Simulation summary

Ba23Sr6CuO30 (space group P1) | PBE0 (remark: the magnetic order is undecided) | magnetic moment 1.00 μB per formula unit
GdCuGe24Si32BP5 (space group P1) | r²SCAN (remark: the magnetic order is undecided) | magnetic moment 7.01 μB per formula unit